Simulation summary

Within HSE06 + spin-orbit coupling, p-type transport in O3-NaRhO2 is found to have a Seebeck coefficient (1e+18 cm⁻³ doping, 600 K) of 849 μV/K, a Seebeck coefficient (1e+19 cm⁻³ doping, 600 K) of 651 μV/K, a Seebeck coefficient (1e+20 cm⁻³ doping, 600 K) of 453 μV/K and a Seebeck coefficient (1e+21 cm⁻³ doping, 600 K) of 255 μV/K.
Within PBEsol+D3(BJ), Ca2C3 (Pnnm) is found to have a CBM effective mass of 0.71 m_e.
Within r²SCAN+SOC, a neutral missing Mo atom (site 2 of 3) in Mo3Re2S10 (Cm) (30-atom supercell) (remark: doubtful: the average over energy may be far from the value at the Fermi level itself, and can even change the other way) is found to have a density of states within about 0.4 eV of the Fermi energy of 0.178 states/eV per atom.
Pd2GaAs (P21/c) was studied in r²SCAN, where its distance between the nearest palladium and arsenic atoms equals 2.49 angstrom and its distance between the nearest palladium and gallium atoms equals 2.51 angstrom.
Within HSE06, Ag2MnSiSe4 (Pmn2_1) is found to have a formation energy of -0.56 eV atom⁻¹.
Within r²SCAN, B4P3Bi (Amm2) (remark: doubtful: the gap is so narrow that the bands may be crossed or inverted) is found to have a theoretical band gap of 0.11 eV.
Co3B7O13I (R3c) was studied in r²SCAN+U (remark: without LO-TO splitting), where its highest-frequency Γ mode without LO–TO splitting equals 1359 cm⁻¹.
LuCrO3 (Pnma) was studied in HSE06, where its net magnetization equals 0.00 μ_B/atom.
Within r²SCAN, L12 FePt3 (Pm-3m) (+3% [110] uniaxial strain, lateral dimensions fixed) (remark: not the ground state) is found to have a density of states within about 0.2 eV of the Fermi energy of 0.723 states/eV per atom, an average vF of 4.183 10⁵ m/s, a near-EF spin polarization of -23.72 %, a maximum local spin moment of 3.606 Bohr magnetons, an energy relative to the unstrained structure of 14.13 meV/atom and a uniaxial stress σ (positive in tension) of 9.719 GPa. When unstrained FePt3 (Pm-3m) is measured, the ordered moment is 3.3 μB (for Fe).
Within PET-OMAD-S (machine-learned potential), B2AsSb (R3m) is found to have a wavenumber of the lowest-lying optical phonon at the Brillouin zone centre (negative if imaginary) of 73.76 cm⁻¹.
Within HSE06, BaSiS3 (C2/m) is found to have a theoretical lowest direct band-gap energy E_dir of 4.146 eV.
Sr2RhIrO8 (P-1) was studied in r²SCAN, where its effective electron mass at 14° to the b* axis equals 3.1 m_e, its electron effective mass at 25° from the normal to the bc plane equals 14 m_e and its effective mass of electrons at an angle of 18° to [101] equals 28 m_e.
Within v2-sregTM, Sc3AsS3 (Cm) is found to have a 50th-percentile optical transition energy of 4.582 eV.
La6FeTe2 (P-62m) was studied in r²SCAN+rVV10, where its net magnetization equals 0.00 μ_B/atom.
Within r²SCAN, CoRh2Se4 (C2/m) is found to have a modulus of elasticity in shear of 41.8 GPa, a Young modulus of 108 GPa, a Poisson's coefficient ν of 0.29, a density of 7.41 g/cc, a bulk modulus of 80.9 GPa and an A^U of 0.98.
Within r²SCAN+rVV10, ordered NaI0.2Cl0.8 (I4/m) is found to have a hull distance of 34 meV/atom, an atomization energy per atom of 3.22 eV atom⁻¹, a density of 2.66 g/cc and a formation energy E_f calculated with spin–orbit coupling (SOC) of -1.975 eV atom⁻¹.